DFT results

formula  symmetry  case  functional  remark  result  experimental value
Fe6TaTi  No. 166  -  r2SCAN meta-GGA  -  K0 163 GPa  -
Cu2Sc2Zn3  No. 12  -  r2SCAN meta-GGA  -  n(Sc 3d) per atom summed over filled states 2.1; DOS-weighted average of E − EF over occupied Sc 3d states -1.84 eV; n(Cu 3d) per atom summed over filled states 9.7; DOS-weighted average of E − EF over occupied Cu 3d states -3.57 eV; n(Zn 3d) per atom summed over filled states 10; DOS-weighted average of E − EF over occupied Zn 3d states -7.52 eV  -
Ba2N3Nb  No. 15  -  r²SCAN+D3(BJ)  doubtful: it includes the strain energy of another functional's geometry  formation energy -1.3 eV/atom  -
CsHfMoN4Rb  No. 198  -  r2SCAN meta-GGA  -  volume 21 Å3/atom  -
Ag2MgGeS4  I-4  Mg on Ag's site, site 2a at 0 0 0, in the growth that favours it most  r²SCAN with HSE06 band edges  further charges may be stable  formation energy in the +1 charge state with the Fermi level at the valence band maximum -0.75 eV; formation energy in the -1 charge state with the Fermi level at the valence band maximum 3.93 eV; formation energy in the -2 charge state with the Fermi level at the valence band maximum 6.80 eV; formation energy in the -3 charge state with the Fermi level at the valence band maximum 9.64 eV  -
SSe4Sn4Sr  No. 71  -  DFT (PBEsol)  -  formation energy -0.8 eV/atom  -
BaF6LiZn  No. 149  -  r2SCAN meta-GGA  doubtful: a missing or small moment may come from starting with too little spin, or none  calculated electronic band gap 0.0 eV  -
alpha-O8W2Zr  -  -  r²SCAN0  -  calculated Eg (direct) 6.48 eV  band gap = 4.0 eV (powder)
Cu8Si(110)  No. 139  slab thickness = 16.0 Å  HSE06 hybrid DFT  doubtful: it includes the strain energy of another functional's geometry  surface formation energy 1.5 J m⁻²  -
Al22Mg7O40  No. 8  -  HSE06 hybrid DFT  -  calculated electronic band gap 5.6 eV  -
AlGa6Ni9Zn2  No. 1  -  r2SCAN meta-GGA  -  adsorption energy E_ads of H at the r2SCAN level -0.51 eV; CH3 adsorption energy using the regularized-restored SCAN (r²SCAN) functional 0.68 eV; r²SCAN adsorption energy difference ΔE_H − ΔE_CH3 -1.19 eV  -
CuMn3O8  No. 166  -  r²SCAN+U  -  mean net atomic charge of Cu from Bader analysis 1.41 e; mean net atomic charge of Mn from Bader analysis 1.99 e; mean net atomic charge of O from Bader analysis -0.92 e  -
Ga4BAs3Sb2  R3m  neutral B-on-Ga antisite (site 1 of 4), 40-atom cell, from the pure elements  MACE-MPA-0 (machine-learned potential)  -  formation enthalpy 1.8 eV  -
Co2Ni3Pt(0001)  No. 166  slab thickness = 12.4 Å  HSE06 hybrid DFT  -  work function Φ 4.4 eV  -
C15H19NO4  P-1  -  r²SCAN+rVV10  -  distance to the convex hull 141 meV/atom; E_coh per atom 4.81 eV/atom; density 1.45 g/cm^3  -
Ta on a Si(111) substrate  -  -  r²SCAN with HSE06 band edges  -  electron barrier height 0.420 eV; hole barrier height 0.699 eV  Ta on Si: Schottky barrier for electrons = 0.59 eV (n-type; contact is a silicide of the listed metal)
RbSe3SiTl  No. 12  -  r²SCAN+rVV10  -  rubidium electric field gradient (Vzz) 2.83 ×10²¹ V/m²; ηQ(Rb) 0.11; unsigned quadrupole coupling constant (QCC) of Rb 9.15 MHz; highest-frequency Rb NQR line 4.58 MHz; thallium electric field gradient (Vzz) -11.6 ×10²¹ V/m²; ηQ(Tl) 0.47  -
pyrochlore F3Fe  -  -  HSE06 hybrid DFT  -  calculated Eg (direct) 4.88 eV  -
Ba2Bi2Mn2O  No. 194  for T = 600 K  r²SCAN+rVV10  -  third-order force as a percentage of the second-order force for classical thermal displacements 30; 4ph percentage of the scattering rate of heat-carrying modes 18; wave-like tunneling share of κL in percent 8  -
AsIn3Se2Te  No. 8  -  r²SCAN with spin–orbit coupling  The undoped crystal's own electrons and holes change the coefficient by 10 μV/K or more up to 10¹⁹ per cm³ at 900 K, and the second set's often at heavier doping and lower temperature too. Those values hang on the gap, and on giving electrons and holes the same relaxation time. r2SCAN usually makes a gap too narrow. HSE06 gives these bands a gap of 1.10 eV  intrinsic conductivity per unit relaxation time (σ/τ) at T = 600 K 0.0055 ×10¹⁸ per Ω m s; intrinsic conductivity per unit relaxation time (σ/τ) at T = 900 K 0.092 ×10¹⁸ per Ω m s  -
SrPd4Sn2  P42/mnm  -  r2SCAN meta-GGA  -  electronic density of states at the Fermi level N(EF) 0.56 per eV per atom  -
CaLaPt2  No. 225  -  r2SCAN meta-GGA  -  volume 23 Å3/atom  -
corundum-type O3Ti2  No. 167  -  r2SCAN meta-GGA  -  cohesive energy 6.73 eV/atom  cohesive energy = 6.641 eV per atom (heats of formation)
La2Pd4Sn3  Cmce  -  r2SCAN meta-GGA  -  electronic density of states at the Fermi level N(EF) 0.35 per eV per atom  -
Ba3Mn2S6  No. 139  -  r²SCAN+rVV10  -  ω_max 348 1/cm; DOS-weighted average phonon frequency ωav 160 1/cm; Debye temperature from the first moment of the phonon density of states 308 K; maximum phonon gap width Δω_max 0 1/cm; ZPE 29.8 meV/atom; specific heat capacity at constant volume cV (T = 298 K) 0.362 J/(g K)  -
KNbO8P2  No. 14  -  r2SCAN meta-GGA  -  unsigned quadrupole coupling constant (QCC) of Nb 51.5 MHz; highest-frequency Nb NQR line 8.56 MHz  -
AgCaFS  No. 129  -  r2SCAN meta-GGA  -  closest Ca–F contact distance 2.35 angstrom; closest Ag–S contact distance 2.69 angstrom  -
Fe11Si5  No. 221  Ag_Si (site 1 of 3), site fraction 1/10  r2SCAN meta-GGA  -  average DOS within approximately ±0.4 eV of the Fermi level 0.764 states/eV per atom; near-EF spin polarization -31.43 %; total spin magnetic moment of the cell 40.69 μ_B; maximum local spin moment 2.625 μ_B  -
melt-quenched amorphous Te33.33O66.67  -  S_O  HSE06 hybrid DFT  this method missed its lab check; a learned potential made the glass  std. dev. over sites, vertical level vs. VBM, +1 → 0 0.10 eV; std. dev. over sites, vertical level vs. VBM, -1 → 0 0.45 eV  -
AcClFI  No. 160  -  HSE06 hybrid DFT  -  calculated electronic band gap 4.7 eV  -
F6PdTl  No. 2  -  r2SCAN meta-GGA  -  distance to the convex hull 44 meV/atom; E_coh per atom 3.13 eV/atom; density 6.23 g/cm^3; formation enthalpy with spin-orbit coupling -1.686 eV/atom  -
SnS2  Fd-3m  Sb on Sn's site  r²SCAN, against HSE06's band edges  -  donor ionization energy ΔED from the conduction band edge 0.78 eV; trap depth of the deepest defect level, relative to the nearest band edge 0.78 eV; defect emission peak energy 0.85 eV; classical capture barrier 0.41 eV  -